Calculations on Ba2VSe4 [P21/m] with vdW-DF2 yield a total spin moment of 1.00 μB per formula unit.
Calculations on NaLiCdSiSe4 [Pc, No. 7] with HSE06+D3 yield a total spin moment of 0.00 μB per formula unit.
With HSE06, we obtain for LiAlGe2P4 [I-4, No. 82] a total spin moment of 0.00 μB per formula unit.
Calculations on WN2 [P6422, No. 181] with r²SCAN yield a total spin moment of 0.00 μB per formula unit.
With r2SCAN+D4, we obtain for Heusler Co2FeGa a total spin moment of 5.14 μB per formula unit.
With HSE06, we obtain for HgPbMn2Te4 [C2/m] (remark: another spin order may be lower) a total spin moment of 9.64 μB per formula unit.
Calculations on o-SiP2 [Pbam, No. 55] with r2SCAN+rVV10 yield a total spin moment of 0.00 μB per formula unit.
With r²SCAN, we obtain for BaZnGaSn2 [I-4m2, No. 119] a total spin moment of 0.00 μB per formula unit.
Calculations on Co5Al [Cmmm] with r²SCAN yield a total spin moment of 8.24 μB per formula unit.
Calculations on Co4Ni7Pt [P-1, No. 2] with r²SCAN yield a total spin moment of 13.01 μB per formula unit.
Calculations on MgSeO3 [Pnma] with r2SCAN+rVV10 yield a total spin moment of 0.00 μB per formula unit.
With r²SCAN, we obtain for Ca2ZnGe2OS6 [P-421m] a total spin moment of 0.00 μB per formula unit.